DFT results

V₂Nb₂C₃ (C2/m, monoclinic) by PET-MAD-S 1.6 (machine-learned potential) -> unit cell volume 157.8 Å³, number of atoms in the cell 14